{"compound": "B2 ThSb", "method": "r2SCAN+rVV10", "elastic constant C11 [GPa]": 160, "elastic constant C12 [GPa]": 47.2, "elastic constant C44 [GPa]": 34.1}
{"compound": "NiV2(PO4)3", "space_group": "P-1, no. 2", "method": "r2SCAN+U", "elastic constant C45 [GPa]": -8.0, "elastic constant C46 [GPa]": 1.4, "elastic constant C56 [GPa]": 3.8}
{"compound": "TiCoRhCu", "space_group": "Pmmm", "method": "DFT (r2SCAN)", "elastic constant C11 [GPa]": 245, "elastic constant C12 [GPa]": 163, "elastic constant C13 [GPa]": 158, "elastic constant C22 [GPa]": 309, "elastic constant C23 [GPa]": 124, "elastic constant C33 [GPa]": 285}
{"compound": "La3Zn2Al3", "space_group": "Cmcm", "method": "DFT (r2SCAN)", "elastic constant C11 [GPa]": 108, "elastic constant C12 [GPa]": 32.9, "elastic constant C13 [GPa]": 27.6, "elastic constant C22 [GPa]": 98.8, "elastic constant C23 [GPa]": 22.8, "elastic constant C33 [GPa]": 109}